tetragonal WOF4 [I4] by r2SCAN+rVV10 → volume of the unit cell 157.8 Å³, number of atoms in the cell 12
orthorhombic Ca5Sn2Te8 [Immm] by r²SCAN → volume of the unit cell (Z = 2) 1029 Å³
K4H3F [I4/mmm] by SevenNet-0+D3(BJ) (machine-learned potential) → volume of the unit cell (Z = 2) 332.0 Å³
tetragonal Cs2Sr2BiAs [P4mm] by r²SCAN → volume of the unit cell 275.9 Å³, number of formula units Z 1, volume per atom 45.99 Å³